Computed values

According to DFT-r2SCAN, BeSiAsP (Cc) has a field gradient Vzz (Be) of -0.087 ×10²¹ V/m², a field gradient's asymmetry (Be) of 0.87, a quadrupole coupling size (Be) of 0.112 MHz, a highest NQR line (Be) of 0.063 MHz, a field gradient Vzz (Si) of 0.27 ×10²¹ V/m² and a field gradient's asymmetry (Si) of 0.82.
According to DFT-r2SCAN, indium tellurate (Pnnm) has a field gradient Vzz (In) of -2.83 ×10²¹ V/m², a field gradient's asymmetry (In) of 0.52, a quadrupole coupling size (In) of 52.8 MHz, a highest NQR line (In) of 8.61 MHz, a field gradient Vzz (Te) of -9.20 ×10²¹ V/m² and a field gradient's asymmetry (Te) of 0.27.
At the DFT-r2SCAN level, BiCuMg30O32 (P4/mmm) shows a field gradient Vzz (Bi) of 4.85 ×10²¹ V/m², a field gradient's asymmetry (Bi) of 0.00, a quadrupole coupling size (Bi) of 49.4 MHz, a highest NQR line (Bi) of 8.24 MHz, a field gradient Vzz (Cu) of 0.24 ×10²¹ V/m² and a field gradient's asymmetry (Cu) of 0.00.
According to DFT-r2SCAN, Ti4Co2Ni3 (C2/m) has a field gradient Vzz (Co) of -1.72 ×10²¹ V/m², a field gradient's asymmetry (Co) of 0.30, a quadrupole coupling size (Co) of 17.5 MHz and a highest NQR line (Co) of 3.71 MHz.
According to r²SCAN+rVV10, FeNbTe2 (Pmna) has a field gradient Vzz (Fe) of 6.71 ×10²¹ V/m², a field gradient's asymmetry (Fe) of 0.36, a field gradient Vzz (Nb) of 7.58 ×10²¹ V/m², a field gradient's asymmetry (Nb) of 0.21, a quadrupole coupling size (Nb) of 58.7 MHz and a highest NQR line (Nb) of 9.74 MHz.
According to r²SCAN+rVV10, Sr8BiSb5 (I-4) has a field gradient Vzz (Bi) of 10.8 ×10²¹ V/m², a field gradient's asymmetry (Bi) of 0.00, a quadrupole coupling size (Bi) of 111 MHz and a highest NQR line (Bi) of 18.4 MHz.
According to DFT-r2SCAN, LaCm3(PO4)4 (Cm) has a field gradient Vzz (La) of -7.26 ×10²¹ V/m², a field gradient's asymmetry (La) of 0.33, a quadrupole coupling size (La) of 36.2 MHz and a highest NQR line (La) of 7.67 MHz.
At the r²SCAN+rVV10 level, VTc2O9 (Cmc2_1) shows a field gradient Vzz (V) of 1.09 ×10²¹ V/m², a field gradient's asymmetry (V) of 0.71, a quadrupole coupling size (V) of 1.37 MHz and a highest NQR line (V) of 0.278 MHz.
At the DFT-r2SCAN level, Ag3AmS3 (R-3) shows a field gradient Vzz (Ag) of 1.80 ×10²¹ V/m², a field gradient's asymmetry (Ag) of 0.43, a field gradient Vzz (S) of 1.82 ×10²¹ V/m², a field gradient's asymmetry (S) of 0.49, a quadrupole coupling size (S) of 3.06 MHz and a highest NQR line (S) of 1.59 MHz.
At the r²SCAN+rVV10 level, Li2SrCaBr6 (R3) shows a field gradient Vzz (Sr) of 1.96 ×10²¹ V/m², a field gradient's asymmetry (Sr) of 0.00, a quadrupole coupling size (Sr) of 14.5 MHz, a highest NQR line (Sr) of 2.41 MHz, a field gradient Vzz (Ca) of 0.49 ×10²¹ V/m² and a field gradient's asymmetry (Ca) of 0.00.
At the DFT-r2SCAN level, TiSiS (P4/nmm) shows a field gradient Vzz (Ti) of -1.89 ×10²¹ V/m², a field gradient's asymmetry (Ti) of 0.00, a quadrupole coupling size (Ti) of 11.3 MHz, a highest NQR line (Ti) of 2.41 MHz, a field gradient Vzz (Si) of -3.11 ×10²¹ V/m² and a field gradient's asymmetry (Si) of 0.00.
According to DFT-r2SCAN, BaFe2P2 (I4/mmm) has a field gradient Vzz (P) of 0.31 ×10²¹ V/m² and a field gradient's asymmetry (P) of 0.66.
According to DFT-r2SCAN, ScAu (P2_1/m) has a field gradient Vzz (Sc) of 0.91 ×10²¹ V/m², a field gradient's asymmetry (Sc) of 0.52, a quadrupole coupling size (Sc) of 4.84 MHz and a highest NQR line (Sc) of 1.01 MHz.
According to r²SCAN+rVV10, LaSn2Bi (P4/mmm) has a field gradient Vzz (Bi) of 69.3 ×10²¹ V/m², a field gradient's asymmetry (Bi) of 0.00, a quadrupole coupling size (Bi) of 707 MHz and a highest NQR line (Bi) of 118 MHz.
At the DFT-r2SCAN level, Ba4Cu3Zn (Pmm2) shows a field gradient Vzz (Zn) of 4.04 ×10²¹ V/m², a field gradient's asymmetry (Zn) of 0.77, a quadrupole coupling size (Zn) of 11.9 MHz and a highest NQR line (Zn) of 3.28 MHz.
According to DFT-r2SCAN, La3BC2F2 (Pnma) has a field gradient Vzz (B) of -2.21 ×10²¹ V/m², a field gradient's asymmetry (B) of 0.28, a quadrupole coupling size (B) of 2.17 MHz and a highest NQR line (B) of 1.10 MHz.
At the r²SCAN+rVV10 level, BaTcBr6 (C2/m) shows a field gradient Vzz (Ba) of -6.12 ×10²¹ V/m², a field gradient's asymmetry (Ba) of 0.04, a quadrupole coupling size (Ba) of 34.9 MHz, a highest NQR line (Ba) of 17.5 MHz, a field gradient Vzz (Tc) of 0.75 ×10²¹ V/m² and a field gradient's asymmetry (Tc) of 0.20.
According to DFT-r2SCAN, MgCrPd14 (P4/mmm) has a field gradient Vzz (Mg) of -0.08 ×10²¹ V/m², a field gradient's asymmetry (Mg) of 0.00, a quadrupole coupling size (Mg) of 0.382 MHz, a highest NQR line (Mg) of 0.115 MHz, a field gradient Vzz (Cr) of 0.90 ×10²¹ V/m² and a field gradient's asymmetry (Cr) of 0.00.
At the r²SCAN+rVV10 level, C16H16N2OS (P-1) shows a field gradient Vzz (O) of -15.1 ×10²¹ V/m², a field gradient's asymmetry (O) of 0.16, a quadrupole coupling size (O) of 9.32 MHz, a highest NQR line (O) of 2.78 MHz, a field gradient Vzz (S) of 20.5 ×10²¹ V/m² and a field gradient's asymmetry (S) of 0.77.
At the DFT-r2SCAN level, MgPdInSn (P3m1) shows a field gradient Vzz (Mg) of 1.93 ×10²¹ V/m², a field gradient's asymmetry (Mg) of 0.00, a quadrupole coupling size (Mg) of 9.30 MHz, a highest NQR line (Mg) of 2.79 MHz, a field gradient Vzz (Pd) of -1.72 ×10²¹ V/m² and a field gradient's asymmetry (Pd) of 0.00.
At the DFT-r2SCAN level, CaBiOsO6 (P-31c) shows a field gradient Vzz (Ca) of 0.70 ×10²¹ V/m², a field gradient's asymmetry (Ca) of 0.01, a quadrupole coupling size (Ca) of 0.689 MHz, a highest NQR line (Ca) of 0.148 MHz, a field gradient Vzz (Bi) of 17.9 ×10²¹ V/m² and a field gradient's asymmetry (Bi) of 0.00.
According to r²SCAN+U, BaMgMnF7 (P21/c) has a field gradient Vzz (Ba) of -7.05 ×10²¹ V/m², a field gradient's asymmetry (Ba) of 0.67, a quadrupole coupling size (Ba) of 40.2 MHz, a highest NQR line (Ba) of 21.6 MHz, a field gradient Vzz (Mg) of 0.95 ×10²¹ V/m² and a field gradient's asymmetry (Mg) of 0.62.
According to r²SCAN+U+rVV10, NaFe2(SO3)2(OH)·H2O (P-1) has a field gradient Vzz (Na) of -1.20 ×10²¹ V/m², a field gradient's asymmetry (Na) of 0.35, a quadrupole coupling size (Na) of 3.02 MHz and a highest NQR line (Na) of 1.54 MHz.
At the DFT-r2SCAN level, Ca2Pt2Cd (Immm) shows a field gradient Vzz (Ca) of -2.37 ×10²¹ V/m², a field gradient's asymmetry (Ca) of 0.72, a quadrupole coupling size (Ca) of 2.33 MHz, a highest NQR line (Ca) of 0.473 MHz, a field gradient Vzz (Cd) of 19.0 ×10²¹ V/m² and a field gradient's asymmetry (Cd) of 0.64.
At the DFT-r2SCAN level, Na2SrSnS4 (R3c) shows a field gradient Vzz (Sr) of 2.94 ×10²¹ V/m², a field gradient's asymmetry (Sr) of 0.57, a quadrupole coupling size (Sr) of 21.7 MHz, a highest NQR line (Sr) of 3.52 MHz, a field gradient Vzz (Sn) of 4.58 ×10²¹ V/m² and a field gradient's asymmetry (Sn) of 0.98.
According to DFT-r2SCAN, CoPt9Al2 (P4/mmm) has a field gradient Vzz (Co) of -3.36 ×10²¹ V/m², a field gradient's asymmetry (Co) of 0.00, a quadrupole coupling size (Co) of 34.2 MHz, a highest NQR line (Co) of 7.32 MHz and a field gradient Vzz (Al) of -0.04 ×10²¹ V/m².
According to DFT-r2SCAN, Mg2Hg2RuO6 (C2/m) has a field gradient Vzz (Mg) of 1.09 ×10²¹ V/m², a field gradient's asymmetry (Mg) of 0.47, a quadrupole coupling size (Mg) of 5.24 MHz, a highest NQR line (Mg) of 1.51 MHz, a field gradient Vzz (Ru) of -3.61 ×10²¹ V/m² and a field gradient's asymmetry (Ru) of 0.32.
At the DFT-r2SCAN level, Hf2TiNbC4 (P2/m) shows a field gradient Vzz (Ti) of -0.83 ×10²¹ V/m², a field gradient's asymmetry (Ti) of 0.59, a quadrupole coupling size (Ti) of 4.94 MHz, a highest NQR line (Ti) of 1.02 MHz, a field gradient Vzz (Nb) of 1.53 ×10²¹ V/m² and a field gradient's asymmetry (Nb) of 0.95.
At the r²SCAN+rVV10 level, C28H28N2O8 (P-1) shows a field gradient Vzz (N) of -10.3 ×10²¹ V/m², a field gradient's asymmetry (N) of 0.33, a quadrupole coupling size (N) of 5.10 MHz and a highest NQR line (N) of 4.24 MHz.
At the r²SCAN+rVV10 level, ZnInGaTe3S (P1) shows a field gradient Vzz (Zn) of -1.52 ×10²¹ V/m², a field gradient's asymmetry (Zn) of 0.51, a quadrupole coupling size (Zn) of 4.48 MHz, a highest NQR line (Zn) of 1.29 MHz, a field gradient Vzz (In) of -1.94 ×10²¹ V/m² and a field gradient's asymmetry (In) of 0.48.
At the r²SCAN+rVV10 level, RbPbBi (Imm2) shows a field gradient Vzz (Pb) of -31.0 ×10²¹ V/m², a field gradient's asymmetry (Pb) of 0.48, a field gradient Vzz (Bi) of 59.7 ×10²¹ V/m², a field gradient's asymmetry (Bi) of 0.47, a quadrupole coupling size (Bi) of 609 MHz and a highest NQR line (Bi) of 99.7 MHz.
At the r²SCAN+rVV10 level, CsHgInI4 (P2_1/m) shows a field gradient Vzz (Cs) of -2.82 ×10²¹ V/m², a field gradient's asymmetry (Cs) of 0.16, a quadrupole coupling size (Cs) of 0.234 MHz, a highest NQR line (Cs) of 0.050 MHz, a field gradient Vzz (In) of -3.69 ×10²¹ V/m² and a field gradient's asymmetry (In) of 0.73.